| Crystal | Symmetry | Case | Functional | Remark | Result |
|---|---|---|---|---|---|
| AlGeO3 | P-31m | (10-10) surface, 4.2 Å film | WC | doubtful: it includes the strain energy of another functional's geometry | specific surface energy 1.4 J/m^2 |
| defect chalcopyrite zinc aluminum selenide | - | at 300 K | r2SCAN | - | frequency at which the normalised accumulated lattice thermal conductivity reaches 50% 44 cm⁻¹; frequency at which the normalised accumulated lattice thermal conductivity reaches 90% 79 cm⁻¹ |
| InMg7 | P-6m2 | - | r2SCAN | - | C11 73.3 GPa; C12 30.0 GPa; C13 23.5 GPa; C33 77.4 GPa; C44 18.2 GPa |
| CuIn2LaNi | P4/nmm | - | r2SCAN | - | volume-normalised absorption cross-section of a small spherical particle in water over 400–700 nm 24 μm²/μm³; volume-normalised absorption cross-section of a small spherical particle in water over 700–1350 nm 6.6 μm²/μm³ |
| Mn3P4Ru3Zn | P-6m2 | (0001) slab, terminated by Ru3P3 over Mn3ZnP and, on the other side, terminated by Mn3ZnP over Ru3P3 | r2SCAN | - | average surface formation energy 1.59 J/m^2; mean surface stress (fxx + fyy)/2 (tension positive) -1.0 N/m |
| BiMgIO6 | P312 | at 300 K | r2SCAN | - | 3rd-order/2nd-order force ratio in percent for thermal displacements with classical statistics 14; percentage contribution of four-phonon processes to the scattering of heat-carrying phonons 7; Wigner coherence term as a percentage of total κL 5 |
| S2Se3 | Cc | - | r2SCAN | - | powder SHG coefficient 16.8 pm/V; max. d_SHG (all polarizations parallel) 36.0 pm/V; Miller coefficient 0.208 pm/V |
| La6O12Pa | R-3 | - | r2SCAN | - | Curie temperature 77 K; mean-field transition temperature TMF 112 K; Weiss temperature 112 K; bandwidth of spin-wave excitations 703 meV |
| IrSr2 | Fm-3m | - | r2SCAN | - | spectral width of the transparent region above the lowest plasmon frequency 0.24 eV; hyperbolic bandwidth 0.00 eV; C* value in CIELAB colour space 19; CIE L* 65.5; CIELAB red–green component 19; CIELAB b* -5 |
| YB2C4 | P3121 | - | r2SCAN | - | net magnetization 0.0 Bohr magnetons per atom |
| Cs2Ni3S4 | P63/mmc | missing S atom, site 4e at 0 0 0.15, in the growth that favours it most | r²SCAN+rVV10 with HSE06 band edges | - | formation energy ΔEf with the Fermi level at the center of the bandgap 1.15 eV |
| CaNb3S6 | P6322 | - | r2SCAN | metallic, and in good metals electrons carry most of the heat | B/G ratio 1.56; longitudinal sound velocity 5.54 km/s; shear sound velocity 3.25 km/s; average elastic wave velocity vm 3.61 km/s; θ_Debye 389 K; minimum phonon thermal conductivity 0.88 W/m·K |